Computed values

compound & space group & method & result \\
\hline
monoclinic V2Ni2Rh & #12 & r2SCAN meta-GGA & ⟨V_Bader⟩(V) 9.9 Å³; ⟨V_Bader⟩(Ni) 12.3 Å³; ⟨V_Bader⟩(Rh) 16.6 Å³ \\
CuGaTeS & Cc & r2SCAN meta-GGA & ⟨V_Bader⟩(Cu) 15.3 Å³; ⟨V_Bader⟩(Ga) 15.3 Å³; ⟨V_Bader⟩(Te) 34.9 Å³; ⟨V_Bader⟩(S) 25.0 Å³ \\
monoclinic C16H14N8S2 & #14 & r2SCAN+rVV10 & ⟨V_Bader⟩(C) 10.1 Å³; ⟨V_Bader⟩(H) 6.5 Å³; ⟨V_Bader⟩(N) 13.0 Å³; ⟨V_Bader⟩(S) 25.1 Å³ \\
monoclinic Ca2ZrWO6 & #14 & r2SCAN+U & ⟨V_Bader⟩(Ca) 11.7 Å³; ⟨V_Bader⟩(Zr) 9.9 Å³; ⟨V_Bader⟩(W) 11.0 Å³; ⟨V_Bader⟩(O) 13.5 Å³ \\